Crystal  Space group  Theory  Remark  Magnetic moment [μB/formula unit]
Li3CaMg2N3  P63/mmc  r²SCAN  -  0.00
YFeIn  C2/m  r²SCAN  other calculations of this phase find no net moment  2.00
beta-MnS  F-43m  optB86b-vdW  in its own antiferromagnetic order  0.00
RbFe2O4  I-4  r²SCAN  -  1.00